First-principles data

Q: What does DFT (r2SCAN) give for orthorhombic La1 Mg5 Pt2 [Immm]?
A: The volume is 21.8 Å³ per atom.

Q: What does r²SCAN+rVV10 give for tetragonal Bi8 Ni3 Y4 [P-4m2]?
A: The reflectance (450 nm) is 46 %, the reflectance (550 nm) is 49 %, the reflectance (633 nm) is 50 % and the reflectance (650 nm) is 53 %.